PBEsol run on orthorhombic Hf2ZrGeO8 [Amm2, orthorhombic] finished: unit cell volume = 257.9 Å³, number of formula units Z = 2
r2SCAN+rVV10 run on rhombohedral PdPtNiSi3 [R3m, rhombohedral] finished: unit cell volume (hexagonal axes, 18 atoms) = 263.7 Å³, volume per atom = 14.65 Å³
r2SCAN run on Zn4SSeTe2 [P3m1] finished: unit cell volume = 396.4 Å³, number of formula units Z = 2
PET-MAD-S 1.6+D3(BJ) (machine-learned potential) run on trigonal ordered Mg0.5Cd0.5Te [P3m1, trigonal] finished: unit cell volume (4 atoms) = 135.3 Å³